Crystal & Symmetry & Method & Remark & Result \\
\hline
monoclinic Bi$_{4}$PtPd$_{3}$ & No. 8 & r²SCAN & - & cell volume (Z = 2) 344.2 Å³ \\
trigonal PtS$_{2}$ (platinum(IV) sulfide) & No. 164 & r2SCAN+rVV10 & doubtful: it relaxed to a cell whose proportions differ from the given one's by over 8% & cell volume 56.12 Å³; number of atoms in the cell 3; volume per atom 18.71 Å³ \\
tetragonal Al$_{4}$WTi$_{5}$ & No. 123 & r²SCAN & - & cell volume (Z = 1) 160.9 Å³ \\
cubic Zn$_{3}$Ta & No. 221 & r²SCAN & - & cell volume 58.72 Å³; number of formula units Z 1; volume per atom 14.68 Å³ \\